Computed values

HfPdCdAl in F4̄3m / MS-PBEl / conventional cell volume: 280.8 Å³ / number of atoms in the cell: 16
La₂YGa in P4/mmm / HSE06 / conventional cell volume (Z = 1): 117.6 Å³ / volume per atom: 29.40 Å³
Lu₂MoO₆ in C2/c / r2SCAN / conventional cell volume: 877.0 Å³ / number of atoms in the cell: 72 / volume per atom: 12.18 Å³
NiAl in Pmmn / HSE06 / conventional cell volume: 49.14 Å³ / number of atoms in the cell: 4
AuGaZrO₄ in P1̄ / r2SCAN / conventional cell volume (Z = 8): 720.2 Å³
Na₃AuV₂O₄ in P3̄m1 / PBE / conventional cell volume (Z = 1): 123.0 Å³
Ni₄Mn₃Al in Im3̄m / PBEsol / conventional cell volume (16 atoms): 188.3 Å³ / volume per atom: 11.77 Å³
InYAl₂N₄ in P3m1 / MACE-MPA-0 (machine-learned potential) / conventional cell volume (Z = 1): 110.5 Å³ / volume per atom: 13.81 Å³